Bi2GeO5 (space group Cmc21), interstitial Ge; DD-RSH-CAM (remark: further charges may be stable); zero phonon line (hole capture at charge +3) 2.97 eV; mean phonon energy (hole capture at charge +3) 39 meV
Li8TaNb7O24 (space group #146), tungsten dopant on a tantalum site (W_Ta); HSE; zero phonon line (hole capture at charge 0) 4.17 eV; relaxation energy (hole capture at charge 0) 1.01 eV; mean phonon energy (hole capture at charge 0) 86 meV; lower bound on the Huang Rhys factor (hole capture at charge 0) 11.7; classical barrier to nonradiative capture (hole capture at charge 0) 2.47 eV; emission peak if radiative (hole capture at charge 0) 3.16 eV
BaSr2GaO4F (space group #140), vanadium dopant on a gallium site; r2SCAN with HSE06 band edges (remark: further charges may be stable); zero phonon line (electron capture at charge +2) 2.97 eV; relaxation energy (electron capture at charge +2) 1.18 eV; mean phonon energy (electron capture at charge +2) 84 meV; lower bound on the Huang Rhys factor (electron capture at charge +2) 14.1; classical barrier to nonradiative capture (electron capture at charge +2) 0.67 eV; emission peak if radiative (electron capture at charge +2) 1.79 eV
NaCl-type barium sulphide, nitrogen dopant on a sulfur site (N_S); r2SCAN+rVV10 with HSE06 band edges (remark: further charges may be stable); zero phonon line (hole capture at charge -1) 2.09 eV; relaxation energy (hole capture at charge -1) 0.62 eV; mean phonon energy (hole capture at charge -1) 18 meV; lower bound on the Huang Rhys factor (hole capture at charge -1) 33.4; classical barrier to nonradiative capture (hole capture at charge -1) 0.88 eV; emission peak if radiative (hole capture at charge -1) 1.47 eV
AgVO3·H2O (space group Pnma), C on O's site, site 4c at 0.12 0.25 0.95; r2SCAN+rVV10 with HSE06 band edges; zero phonon line (electron capture at charge +1) 1.74 eV; classical barrier to nonradiative capture (electron capture at charge +1) 0.12 eV
bismuth(III) arsenate (space group #14), missing arsenic atom (v_As); r2SCAN with HSE06 band edges; zero phonon line (hole capture at charge -2) 2.55 eV
iodine(III) chloride (space group #14), selenium dopant on a chlorine site (Se_Cl), at (0.29, 0.08, 0.32) on a 4e lattice site; r2SCAN+rVV10 with HSE06 band edges; zero phonon line (hole capture at charge -1) 1.66 eV; relaxation energy (hole capture at charge -1) 0.60 eV; emission peak if radiative (hole capture at charge -1) 1.06 eV; emission width at 300 K (hole capture at charge -1) 0.42 eV
BaBi2O6 (space group P-31m), interstitial O; r2SCAN with HSE06 band edges; zero phonon line (hole capture at charge 0) 1.71 eV; classical barrier to nonradiative capture (hole capture at charge 0) 0.11 eV
Ruddlesden-Popper Ca3Ti2O7, nitrogen dopant on an oxygen site (N_O), 8b position, fractional coordinates 0.08, 0.04, 0.24; r2SCAN with HSE06 band edges (remark: further charges may be stable); zero phonon line (electron capture at charge 0) 2.35 eV
AgAsTeO6 (space group #163), nitrogen dopant on an oxygen site (N_O); r2SCAN with HSE06 band edges; zero phonon line (hole capture at charge -1) 1.31 eV; relaxation energy (hole capture at charge -1) 0.30 eV; mean phonon energy (hole capture at charge -1) 39 meV; lower bound on the Huang Rhys factor (hole capture at charge -1) 7.7; classical barrier to nonradiative capture (hole capture at charge -1) 0.83 eV; emission peak if radiative (hole capture at charge -1) 1.00 eV
CsSbH2Cl8 (space group #2), tungsten dopant on an antimony site (W_Sb); r2SCAN+rVV10 with HSE06 band edges (remark: further charges may be stable); zero phonon line (hole capture at charge 0) 1.81 eV; relaxation energy (hole capture at charge 0) 0.46 eV; mean phonon energy (hole capture at charge 0) 62 meV; classical barrier to nonradiative capture (hole capture at charge 0) 0.98 eV; emission peak if radiative (hole capture at charge 0) 1.34 eV; emission width at 300 K (hole capture at charge 0) 0.44 eV
KBi2CuS4 (space group #36), iron dopant on a copper site (Fe_Cu); r2SCAN with HSE06 band edges (remark: further charges may be stable); zero phonon line (hole capture at charge +1) 0.87 eV; relaxation energy (hole capture at charge +1) 0.36 eV; mean phonon energy (hole capture at charge +1) 25 meV; lower bound on the Huang Rhys factor (hole capture at charge +1) 14.8; classical barrier to nonradiative capture (hole capture at charge +1) 0.17 eV; emission peak if radiative (hole capture at charge +1) 0.51 eV